We ran r2SCAN+rVV10 on C₄H₈Br₂N₄ in P2₁/c and found that its number of electrons in occupied 2p states per C atom is 2.7, its VBM-referenced center of mass of the occupied C 2p partial DOS is -5.84 eV, its number of electrons in occupied 1s states per H atom is 0.6, its VBM-referenced center of mass of the occupied H 1s partial DOS is -6.49 eV, its number of electrons in occupied 2p states per N atom is 3.3 and its VBM-referenced center of mass of the occupied N 2p partial DOS is -5.61 eV. We ran r2SCAN+rVV10 on Ba₃SnO in Imma and found that its number of electrons in occupied 2p states per O atom is 5.3 and its band center ε_2p − EF of occupied O states is -3.87 eV.